DFT results

Calculations on Ba2O4V (space group #14) with r2SCAN+U yield a volume of the conventional unit cell (28 atoms) of 485.2 Å³.

Calculations on Bi2Te3 (space group #166) with r2SCAN+rVV10 yield a unit cell volume (hexagonal axes, 15 atoms) of 526.4 Å³.

With r2SCAN, we obtain for LiAgO2 (space group C2/m) a volume of the unit cell of 86.40 Å³ and a number of formula units Z of 2.

With r2SCAN, we obtain for MgHgPbSnTe4 (space group P2/m) a conventional cell volume (8 atoms) of 244.9 Å³.

With PBEsol, we obtain for Al4Ir2LaPd (space group #166) a volume of the conventional unit cell (hexagonal axes, 24 atoms) of 415.2 Å³.

With r2SCAN, we obtain for C3IrW4 (space group #187) a unit cell volume of 92.80 Å³, a number of formula units Z of 1 and a volume per atom of 11.60 Å³.

Calculations on GeSb2Se2Te2 (space group #160) with rev-vdW-DF2 yield a conventional cell volume (hexagonal axes, 21 atoms) of 598.1 Å³.

With PBEsol, we obtain for BPd2 (space group #141) a unit cell volume of 150.5 Å³, a number of formula units Z of 4 and a volume per atom of 12.54 Å³.

With r2SCAN+rVV10, we obtain for GeSnSr (space group #62) a unit cell volume of 717.4 Å³, a number of formula units Z of 8 and a volume per atom of 29.89 Å³.

With PBE, we obtain for B5Co2Ir9Zn6 (space group #25) a cell volume V of 272.8 Å³ and a number of atoms in the cell of 22.

Calculations on O3Sr2Zn (space group #71) with rigid-ion Morse (force field) yield a volume of the conventional unit cell (Z = 2) of 179.8 Å³.

With HSE06, we obtain for GaO3Si (space group #1) a unit cell volume of 136.4 Å³ and a number of formula units Z of 2.

Calculations on MgMn4SeTe4 (space group #160) with PBEsol yield a cell volume V (hexagonal axes, 30 atoms) of 889.1 Å³.

With r2SCAN, we obtain for BiNd2O (space group #129) a cell volume V of 199.8 Å³ and a number of formula units Z of 2.

Calculations on Ba2Nb2O7 (space group #12) with AM05 yield a unit cell volume (Z = 2) of 446.0 Å³ and a volume per atom of 20.27 Å³.

With HSE06, we obtain for AlBCu4Ga2S8 (space group #5) a unit cell volume of 564.0 Å³ and a number of formula units Z of 2.